DFT results

DFT (PBEsol) predicts that L21 HfPd2Al has a bulk modulus B_0 of 174 GPa.